First-principles data

Compound, Symmetry, System, Theory, Result
orthorhombic cesium peroxide (010)/trigonal hafnium disulfide (0001) stack, -, -, r²SCAN+rVV10 with HSE06 band edges, valence offset (film less substrate) 0.94 eV; conduction offset (film less substrate) 2.32 eV
PaO2I, Cmcm, -, r²SCAN+rVV10, energy above hull 0.0 meV/atom; cohesive energy 6.61 eV/atom; density 6.87 g/cm³; formation energy with spin-orbit coupling -3.133 eV/atom
intermetallic La₂SnBi₄, I4/mmm, -, r²SCAN+rVV10, plasma frequency 5.39 eV; rms Fermi velocity 7.86 ×10⁵ m/s; resistivity times mean free path 14.6 ×10⁻¹⁶ Ω m²; lowest plasma frequency 3.94 eV; highest plasma frequency 5.98 eV; resistivity times mean free path along best axis 12.0 ×10⁻¹⁶ Ω m²
gallium aluminum carbide (GaAl₂C), P6₃/mmc, -, DFT (r2SCAN), volume 13.3 Å³/atom
silver palladium selenide (Ag₂Pd₃Se₆), C2/m, -, DFT (r2SCAN), plasma frequency 3.25 eV; rms Fermi velocity 4.23 ×10⁵ m/s; resistivity times mean free path 21.8 ×10⁻¹⁶ Ω m²; lowest plasma frequency 2.91 eV; highest plasma frequency 3.80 eV; resistivity times mean free path along best axis 16.8 ×10⁻¹⁶ Ω m²
intermetallic La₃Ni₈Ag, R3m, -, DFT (r2SCAN), states at the Fermi level 0.55 per eV per atom
GeF3, Fm-3m, electrons, r²SCAN+SOC, highest power factor over relaxation time (300 K) 12 ×10¹⁰ W/(m K² s); highest power factor over relaxation time (600 K) 33 ×10¹⁰ W/(m K² s); highest power factor over relaxation time (900 K) 57 ×10¹⁰ W/(m K² s)
Mn3Al, Pmmm, -, DFT (r2SCAN), reflectance (450 nm) 51 %; reflectance (550 nm) 54 %; reflectance (633 nm) 57 %; reflectance (650 nm) 58 %